DFT results

crystal  space group  method  volume [Å³ per atom]
Pt₂Y₂Zn  Immm  r2SCAN meta-GGA  21